Formula  Symmetry  Functional  Remark  Result
Na2SrSnCl6  R3  PBEsol+D3  doubtful: it relaxed to a cell whose proportions differ from the given one's by over 8%  cell volume V (hexagonal axes, Z = 3) 797.3 Å³
MgLa2Zn  Fm-3m  r2SCAN+D3(BJ)-ATM  -  conventional cell volume 450.7 Å³; number of formula units Z 4
trigonal As2BaLaNi2  P-3m1  DFT-PBEsol  -  cell volume V 128.8 Å³; number of formula units Z 1
tetragonal Ag2HgSe4Sn  I-42m  MS1  -  volume of the unit cell (16 atoms) 451.0 Å³
Mo3Co  Pm-3n  PET-OMat-S (machine-learned potential)  -  cell volume V (8 atoms) 115.9 Å³
monoclinic Al5As2In3P2Sb4  Cm  PBE+D3  -  cell volume 882.9 Å³; number of formula units Z 2
orthorhombic Ir2Mo  Cmcm  DFT-r2SCAN  -  unit cell volume 174.5 Å³; number of formula units Z 4
cubic H2Ti  -  DFT-PBEsol  -  unit cell volume (Z = 4) 83.80 Å³
monoclinic Ga3LaO3  P2_1  DFT-r2SCAN  -  volume of the conventional unit cell 1018 Å³; number of formula units Z 10
tetragonal MgSe2  I4/mcm  PET-OMat-S (machine-learned potential)  -  cell volume V 257.1 Å³; number of atoms in the cell 12
tetragonal Ag2F8U  I4/mmm  DFT-r2SCAN  -  unit cell volume 352.1 Å³; number of atoms in the cell 22
orthorhombic Ge2NdRe2  Imma  DFT-r2SCAN  -  unit cell volume 380.0 Å³; number of atoms in the cell 20; volume per atom 19.00 Å³